According to r²SCAN+U+rVV10 and HSE06, VO(OH)2 (space group C2/c) has a highest polar longitudinal frequency of 3300 cm-1. According to r²SCAN+U and HSE06, Sr2Co3O8 (space group P-1) has a highest polar longitudinal frequency of 728 cm-1. At the r²SCAN+U and HSE06 level, AgMnVO4 (space group Pnma) shows a highest polar longitudinal frequency of 901 cm-1. According to r2SCAN, Ag2BO2F (space group Cmcm) (remark: has imaginary modes) has a highest polar longitudinal frequency of 1536 cm-1. At the r2SCAN level, Pb3(PO4)2 (space group C2/c) shows a highest polar longitudinal frequency of 1100 cm-1. At the r2SCAN level, Cs4Mg3F10 (space group Cmce) shows a highest polar longitudinal frequency of 544 cm-1. According to r²SCAN and r²SCAN+rVV10, AgInTe2 (space group Pna2_1) has a highest polar longitudinal frequency of 182 cm-1. According to r2SCAN, Zn2SiF8 (space group C2/m) has a highest polar longitudinal frequency of 834 cm-1.